DFT results

Formula; Symmetry; Theory; Result; measured
InGa3N4; #156; hybrid DFT (HSE06); "optical dielectric constant 5.63; RI 2.37; linear birefringence 0.055; reflectivity below the band gap 0.166; electronic polarisability 14.4 Å³ per formula unit"; -
NaGaBr4; #62; hybrid DFT (HSE06); "optical dielectric constant 2.94; RI 1.72; linear birefringence 0.016; reflectivity below the band gap 0.069; electronic polarisability 17.4 Å³ per formula unit"; -
AgScSeS; #160; DFT (r2SCAN); "optical dielectric constant 8.02; ionic part of the relative permittivity 8.62; RI 2.83; linear birefringence 0.017; reflectivity below the band gap 0.229; electronic polarisability 15.0 Å³ per formula unit"; -
SnSe2; #166; hybrid DFT (HSE06); "optical dielectric constant 7.93; RI 2.82; linear birefringence 0.624; reflectivity below the band gap 0.226; electronic polarisability 13.4 Å³ per formula unit"; "SnSe2 (CdI2 type, P-3m1): size of the birefringence 0.38 (single crystal, at 1000 nm); SnSe2 (P-3m1): electronic permittivity 10.7 (in the basal plane, infrared reflectivity), refractive index 3.26 (at 589 nm, middle principal value)"
Zr2(PO4)2(SO4); #9; DFT (r2SCAN); "optical dielectric constant 2.78; ionic part of the relative permittivity 5.33; RI 1.67; linear birefringence 0.028; reflectivity below the band gap 0.063; electronic polarisability 23.3 Å³ per formula unit"; -
K3NpMo2O10; #2; hybrid DFT (HSE06); "optical dielectric constant 2.83; RI 1.68; linear birefringence 0.052; reflectivity below the band gap 0.065; electronic polarisability 25.5 Å³ per formula unit"; -
FeCr2Se4; #12; r²SCAN and PBEsol+U; "optical dielectric constant 16.3; ionic part of the relative permittivity 4.03; RI 4.04; linear birefringence 0.200; reflectivity below the band gap 0.364; electronic polarisability 27.1 Å³ per formula unit"; -
Ba2IrO5; #62; hybrid DFT (HSE06); "optical dielectric constant 5.23; RI 2.29; linear birefringence 0.110; reflectivity below the band gap 0.153; electronic polarisability 16.8 Å³ per formula unit"; -